Calculated properties

| compound | symmetry | functional | result | experiment |
|---|---|---|---|---|
| CsAgB2Cl8 | P-3 | r²SCAN+rVV10 | energy above the convex hull 12 meV atom⁻¹; atomisation energy per atom 3.57 eV per atom; density ρ 3.18 g/cc | - |
| rhombohedral TaNSe | R-3m | r²SCAN+rVV10 | energy above the convex hull 0.0 meV atom⁻¹; atomisation energy per atom 6.44 eV per atom; density ρ 9.18 g/cc; DFT+SOC formation energy -1.159 eV per atom | - |
| trigonal Mn2RbCs3I8 | P-3m1 | r²SCAN+U+rVV10 | energy above the convex hull 75 meV atom⁻¹; density ρ 3.85 g/cc; DFT+SOC formation energy -1.309 eV per atom | - |
| monoclinic Mn2S3O12 | P21/c | r²SCAN+U | energy above the convex hull 0.0 meV atom⁻¹; density ρ 3.22 g/cc | Mn2S3O12 (phase not stated): density 3.24 g/cm³ (specific gravity) |
| monoclinic Ni2I3Cl | C2/m | r²SCAN+U+rVV10 | energy above the convex hull 31 meV atom⁻¹; density ρ 5.19 g/cc; DFT+SOC formation energy -0.428 eV per atom | - |
| rhombohedral CrTlS2 | R3m | r2SCAN | energy above the convex hull 10 meV atom⁻¹; atomisation energy per atom 3.71 eV per atom; density ρ 6.42 g/cc; DFT+SOC formation energy -0.805 eV per atom | - |
| orthorhombic Lu2Te3 | Fddd | r²SCAN+rVV10 | energy above the convex hull 0.0 meV atom⁻¹; atomisation energy per atom 4.89 eV per atom; density ρ 7.49 g/cc; DFT+SOC formation energy -1.539 eV per atom | density 7.8 g/cm³ (orthorhombic, 298 K) |
| orthorhombic MgNaAsO4 | Pnma | r2SCAN | energy above the convex hull 0.0 meV atom⁻¹; atomisation energy per atom 4.56 eV per atom; density ρ 3.70 g/cc | - |